First-principles data

| Compound | Symmetry | Theory | Result |
|---|---|---|---|
| PtMoTa2 | P4/mmm | r2SCAN | CIELAB lightness 84; CIELAB a* 0.00; b* 4; chroma C* 4 |
| AuCu8Se6 | R-3 | r2SCAN | Cu 3d contribution to N(EF) in states per eV per Cu atom 0.24; Au 5d contribution to N(EF) in states per eV per Au atom 0.59; Se 4p contribution to N(EF) in states per eV per Se atom 0.65 |